Simulation summary

Formula & Space group & Theory & Result \\
\hline
alpha-quartz silicon(IV) oxide & P3$_2$21 & revPBE & unit-cell volume (9 atoms) 124.6 Å³; volume per atom 13.84 Å³ \\
zinc telluride & - & MACE-MPA-0 (machine-learned potential) & unit cell volume 238.9 Å³; number of formula units Z 4; volume per atom 29.86 Å³ \\
rhombohedral Y$_{16}$Zr$_{21}$N$_{40}$ & R$\bar{3}$m & GGA-PBEsol & conventional cell volume (hexagonal axes, 231 atoms) 3038 Å³ \\
cubic Hf$_3$NbN$_4$ & Pm$\bar{3}$m & PET-OMAD-S (machine-learned potential) & unit cell volume (Z = 1) 89.24 Å³ \\
NaTl-type LiZn & Fd-3m & r2SCAN meta-GGA & unit cell volume (16 atoms) 226.8 Å³; volume per atom 14.17 Å³ \\
SiSe2 & Pa-3 & r2SCAN+D3(BJ) & unit cell volume 229.7 Å³; number of formula units Z 4; volume per atom 19.14 Å³ \\
NiAuSn & I4/mmm & r2SCAN meta-GGA & unit cell volume 207.2 Å³; number of formula units Z 4 \\
hafnon (hafnium(IV) silicate) & - & GGA-PBEsol & volume of the conventional unit cell (24 atoms) 258.4 Å³ \\